r2SCAN+U gives CsGeVF6 (#1) a saturation magnetization of 0.14 T.

r²SCAN gives YMgPd2In4 (#38) an imaginary part of the interband dielectric function at 3 eV of 13 and an imaginary part of the interband dielectric function at 5 eV of 5.0.

PBEsol predicts that Ti2FeIr2CuGa2 (#115) ((001) in-plane biaxial strain of -1%) has an a of 4.258 Å, a unit-cell parameter c of 5.940 Å, a ρ of 11.39 g/cm^3, a nearest-neighbor distance averaged over all atoms of 2.584 Å, a distance from titanium to the closest atom in its first coordination shell of 2.575 Å and a maximum first-shell bond length around titanium of 3.011 Å.

r²SCAN gives the (331) surface plane of Heusler Fe2VAl (spin polarization neglected) a γ_surf of 3.6 J/m^2.